Calculated properties

I4/mmm Pt2Si(112)/Fm-3m CoSi2(111) interface; r2SCAN+rVV10; work of separation 2.88 J/m²; shortest distance across 2.31 Å; contact potential 0.0932 eV
P6_3mc GaN(11-20)/C2/c NdNbO4(010) interface; r2SCAN+rVV10; work of separation 1.91 J/m²; shortest distance across 1.91 Å; interface dipole 0.280 eV
I-42m Cu2ZnGeSe4(001)/Cmcm BaZnOS(010) interface; r2SCAN+rVV10; work of separation 0.515 J/m²; shortest distance across 2.31 Å; interface dipole 0.277 eV
P6_3/mmc MoS2(0001)/R-3m NaN3(11-20) interface; r2SCAN+rVV10; work of separation 0.223 J/m²; shortest distance across 3.10 Å; interface dipole 0.0460 eV
Ni(111) on CeO2(111) (fluorite structure); r2SCAN+rVV10 (remark: this method failed a lab check: a work of adhesion's change between two substrates); work of separation 1.86 J/m²; work of adhesion (at most twice the metal's surface energy) 1.86 J/m²; contact angle 104 degrees
Pnma Sn2S3(101)/I4/mmm Bi2O2Se(103) interface; r2SCAN+rVV10; work of separation 0.26 J/m²; shortest distance across 3.19 Å; interface dipole 0.27 eV
R-3m As(0001) on Pm-3m ThRh3(111); r2SCAN+rVV10; work of separation 2.24 J/m²; shortest distance across 2.32 Å; contact potential 0.56 eV
Pnma Ir2Si(001)/I-42d ZnCN2(110) interface; r2SCAN+rVV10 (remark: this method failed a lab check: work of separation); work of separation 1.08 J/m²
Fm-3m HfO2(111) on Pmn21 Cu3AsS4(010); r2SCAN+rVV10; work of separation 0.74 J/m²; shortest distance across 2.07 Å; interface dipole -0.25 eV
Fm-3m ScAs(100) on Fm-3m TiN(100), fit 2; r2SCAN+rVV10; work of separation 0.943 J/m²; shortest distance across 2.55 Å; contact potential 1.47 eV
Pm-3m PrMg(110)/P6_3mc GaN(11-20) interface; r2SCAN+rVV10 (remark: this method failed a lab check: work of separation); work of separation 2.21 J/m²
polar orthorhombic hafnia-structured HfO2(110) with a Pb(111) overlayer; r2SCAN+rVV10 (remark: this method failed a lab check: a work of adhesion's change between two substrates); work of separation 0.72 J/m²; work of adhesion (at most twice the metal's surface energy) 0.72 J/m²; contact angle 57 degrees
P6_3/mmc Co(0001)/P4/mmm PdHg(110) interface; r2SCAN+rVV10; work of separation 2.80 J/m²; shortest distance across 2.56 Å; contact potential 0.458 eV
Fm-3m Au(100)/Imma Zn2SnO4(010) [spinel (110)] interface; r2SCAN+rVV10 (remark: this method failed a lab check: work of separation); work of separation 1.45 J/m²
Pm-3m RuAl(110) on R-3m KNdTe2(10-14), fit 2; r2SCAN+rVV10 (remark: this method failed a lab check: work of separation); work of separation 1.35 J/m²
P-6m2 GaSe(0001)/P4/nmm SnO(001) interface; r2SCAN+rVV10; work of separation 0.197 J/m²; shortest distance across 3.90 Å; interface dipole -0.0207 eV
Pm-3n Mo3Ge(100)/Fm-3m TiC(100) interface; r2SCAN+rVV10; work of separation 2.98 J/m²; shortest distance across 2.01 Å; contact potential -0.564 eV
Pm-3m HoTl(110) on P63mc AlN(11-20); r2SCAN+rVV10 (remark: this method failed a lab check: work of separation); work of separation 1.68 J/m²
Pd2SbTe2 bilayer; r2SCAN+rVV10 (remark: this method failed a lab check: work of separation); work of separation 0.594 J/m²
I4/mcm KInTe2(110)/P2_1/c ZrO2(11-1) interface; r2SCAN+rVV10; work of separation 0.450 J/m²; shortest distance across 2.49 Å; interface dipole -1.27 eV
In(101) on CoSi(110) (FeSi structure); r2SCAN+rVV10; work of separation 1.59 J/m²; work of adhesion (at most twice the metal's surface energy) 1.03 J/m²; contact angle 0 degrees; spacing 1.72 Å
Cmcm SrSn(010)/P3_121 GaPO4(10-12) interface; r2SCAN+rVV10 (remark: this method failed a lab check: work of separation); work of separation 1.91 J/m²
P4/mmm MnIr(110)/R-3m RbNdO2(10-14) interface; r2SCAN+rVV10 (remark: this method failed a lab check: work of separation); work of separation 1.43 J/m²
P6/mmm TaB2(10-12)/P6_3/mmc AuSn(10-11) interface; r2SCAN+rVV10; work of separation 2.87 J/m²; shortest distance across 2.16 Å